Computed values

SnMgBa2S5 (space group Cmc21, orthorhombic) by r²SCAN+rVV10 and r²SCAN (remark: signs depend on the cell's orientation) -> piezoelectric tensor component e15 -0.52 C/m2, piezoelectric tensor component e24 0.27 C/m2, piezoelectric tensor component e31 -0.13 C/m2, piezoelectric tensor component e32 0.27 C/m2, piezoelectric tensor component e33 0.11 C/m2
magnesium tantalate (space group Pmn21, orthorhombic) by DFT (r2SCAN) (remark: signs depend on the cell's orientation) -> piezoelectric tensor component e15 -2.26 C/m2, piezoelectric tensor component e24 -4.27 C/m2, piezoelectric tensor component e31 0.16 C/m2, piezoelectric tensor component e32 -0.24 C/m2, piezoelectric tensor component e33 0.09 C/m2
ordered Sn0.5Ge0.5Te (space group R3m, rhombohedral) by r²SCAN+rVV10 and r²SCAN (remark: signs depend on the cell's orientation) -> piezoelectric tensor component e15 -0.46 C/m2, piezoelectric tensor component e22 0.67 C/m2, piezoelectric tensor component e31 0.11 C/m2, piezoelectric tensor component e33 -1.46 C/m2
Sn4Ca3SrO12 (space group Pm, monoclinic) by DFT (r2SCAN) (remark: signs depend on the cell's orientation) -> piezoelectric tensor component e11 -0.12 C/m2, piezoelectric tensor component e12 0.07 C/m2, piezoelectric tensor component e13 -0.02 C/m2, piezoelectric tensor component e15 -0.10 C/m2, piezoelectric tensor component e24 -0.09 C/m2, piezoelectric tensor component e26 -0.16 C/m2
FeYSbO6 (space group P312, trigonal) by r²SCAN+U and PBEsol+U (remark: signs depend on the cell's orientation) -> piezoelectric tensor component e14 -0.03 C/m2, piezoelectric tensor component e22 -0.42 C/m2
V5O12 (space group C2, monoclinic) by r²SCAN+U and HSE06 (remark: signs depend on the cell's orientation) -> piezoelectric tensor component e14 0.18 C/m2, piezoelectric tensor component e16 -0.09 C/m2, piezoelectric tensor component e21 0.22 C/m2, piezoelectric tensor component e22 -0.55 C/m2, piezoelectric tensor component e23 -0.37 C/m2, piezoelectric tensor component e25 0.05 C/m2
wurtzite-derived beta-copper gallium oxide by DFT (r2SCAN) (remark: signs depend on the cell's orientation) -> piezoelectric tensor component e15 -0.24 C/m2, piezoelectric tensor component e24 0.20 C/m2, piezoelectric tensor component e31 1.37 C/m2, piezoelectric tensor component e32 1.36 C/m2, piezoelectric tensor component e33 1.36 C/m2
SnZn2SiN4 (space group I-4, tetragonal) by DFT (r2SCAN) (remark: signs depend on the cell's orientation) -> piezoelectric tensor component e14 -0.58 C/m2, piezoelectric tensor component e15 -0.10 C/m2, piezoelectric tensor component e31 -0.12 C/m2, piezoelectric tensor component e36 -0.40 C/m2
MnBa2Se2F2 (space group P-4m2, tetragonal) by r²SCAN and HSE06 (remark: signs depend on the cell's orientation) -> piezoelectric tensor component e15 0.07 C/m2, piezoelectric tensor component e31 0.11 C/m2
SmTlP2Se6 (space group P21, monoclinic) by r²SCAN+rVV10 and r²SCAN (remark: signs depend on the cell's orientation) -> piezoelectric tensor component e34 -0.06 C/m2, piezoelectric tensor component e36 -0.01 C/m2
kilchoanite (tricalcium disilicate) by DFT (r2SCAN) (remark: signs depend on the cell's orientation) -> piezoelectric tensor component e15 -0.34 C/m2, piezoelectric tensor component e24 -0.03 C/m2, piezoelectric tensor component e31 -0.17 C/m2, piezoelectric tensor component e32 0.08 C/m2, piezoelectric tensor component e33 0.02 C/m2
YSiBO5 (space group P31, trigonal) by DFT (r2SCAN) (remark: signs depend on the cell's orientation) -> piezoelectric tensor component e11 0.28 C/m2, piezoelectric tensor component e14 0.03 C/m2, piezoelectric tensor component e15 0.03 C/m2, piezoelectric tensor component e22 -0.06 C/m2, piezoelectric tensor component e31 -0.37 C/m2, piezoelectric tensor component e33 0.08 C/m2
Ag2MgGeS4 (space group Pmn21) by DFT (r2SCAN) (remark: signs depend on the cell's orientation) -> piezoelectric tensor component e15 -0.14 C/m2, piezoelectric tensor component e24 -0.21 C/m2, piezoelectric tensor component e31 -0.17 C/m2, piezoelectric tensor component e32 -0.19 C/m2, piezoelectric tensor component e33 0.39 C/m2
NaGdCoWO6 (space group P21) by r²SCAN+U and HSE06 (remark: signs depend on the cell's orientation) -> piezoelectric tensor component e34 0.49 C/m2, piezoelectric tensor component e36 0.03 C/m2
3C-silicon carbide by DFT (r2SCAN) (remark: signs depend on the cell's orientation) -> piezoelectric tensor component e14 -0.09 C/m2
RuSi4P4 (space group P1, triclinic) by DFT (r2SCAN) (remark: signs depend on the cell's orientation) -> piezoelectric tensor component e31 0.01 C/m2, piezoelectric tensor component e32 0.03 C/m2, piezoelectric tensor component e33 0.06 C/m2, piezoelectric tensor component e34 0.08 C/m2, piezoelectric tensor component e35 -0.08 C/m2, piezoelectric tensor component e36 0.03 C/m2
AgAsO2 (space group C2, monoclinic) by DFT (r2SCAN) (remark: signs depend on the cell's orientation) -> piezoelectric tensor component e14 -0.11 C/m2, piezoelectric tensor component e16 -0.06 C/m2, piezoelectric tensor component e21 -0.08 C/m2, piezoelectric tensor component e22 -0.70 C/m2, piezoelectric tensor component e23 -0.11 C/m2, piezoelectric tensor component e25 -0.04 C/m2
TiAg2BaSe3S (space group P1, triclinic) by r²SCAN+rVV10 and r²SCAN (remark: signs depend on the cell's orientation) -> piezoelectric tensor component e11 -0.01 C/m2, piezoelectric tensor component e12 -0.11 C/m2, piezoelectric tensor component e13 0.05 C/m2, piezoelectric tensor component e14 -0.04 C/m2, piezoelectric tensor component e15 0.12 C/m2, piezoelectric tensor component e16 -0.01 C/m2
Se2S (space group C2, monoclinic) by r²SCAN+rVV10 and r²SCAN (remark: signs depend on the cell's orientation) -> piezoelectric tensor component e14 -0.09 C/m2, piezoelectric tensor component e16 -0.48 C/m2, piezoelectric tensor component e21 -0.48 C/m2, piezoelectric tensor component e22 0.04 C/m2, piezoelectric tensor component e23 -0.09 C/m2, piezoelectric tensor component e25 -0.02 C/m2
ordered AgTe0.5S1.5 (space group Cc, monoclinic) by DFT (r2SCAN) (remark: signs depend on the cell's orientation) -> piezoelectric tensor component e31 0.44 C/m2, piezoelectric tensor component e32 0.47 C/m2, piezoelectric tensor component e33 0.51 C/m2, piezoelectric tensor component e35 -0.07 C/m2
CuAg2AsO4 (space group P1, triclinic) by DFT (r2SCAN) (remark: signs depend on the cell's orientation) -> piezoelectric tensor component e31 -0.20 C/m2, piezoelectric tensor component e32 0.14 C/m2, piezoelectric tensor component e33 0.05 C/m2, piezoelectric tensor component e34 -0.04 C/m2, piezoelectric tensor component e35 -0.26 C/m2, piezoelectric tensor component e36 0.34 C/m2
WLa2O6 (space group P212121, orthorhombic) by DFT (r2SCAN) (remark: signs depend on the cell's orientation) -> piezoelectric tensor component e14 0.03 C/m2, piezoelectric tensor component e25 0.66 C/m2, piezoelectric tensor component e36 -0.26 C/m2
Pr3Si6N11 (space group P4bm, tetragonal) by DFT (r2SCAN) (remark: signs depend on the cell's orientation) -> piezoelectric tensor component e15 -0.52 C/m2, piezoelectric tensor component e31 -0.37 C/m2, piezoelectric tensor component e33 -1.52 C/m2
SrTeS3 (space group Pna21, orthorhombic) by r²SCAN+rVV10 and r²SCAN (remark: signs depend on the cell's orientation) -> piezoelectric tensor component e15 -0.20 C/m2, piezoelectric tensor component e24 -0.32 C/m2, piezoelectric tensor component e31 0.09 C/m2, piezoelectric tensor component e32 -0.15 C/m2, piezoelectric tensor component e33 -0.53 C/m2